Calculated properties

| Compound | Space group | System | Theory | Surface formation energy [J/m^2] |
|---|---|---|---|---|
| Ti7Ni3 | P6_3mc | (21-30) facet, no spin | DFT-r2SCAN | 2.03 |